Calculations on potassium carbodiimide (K₂CN₂) (space group C2/m) with r2SCAN yield a unit-cell volume (10 atoms) of 179.1 Å³.
With r2SCAN, we obtain for BaNiIn₂ (space group Cmcm) a unit cell volume of 414.6 Å³ and a number of formula units Z of 4.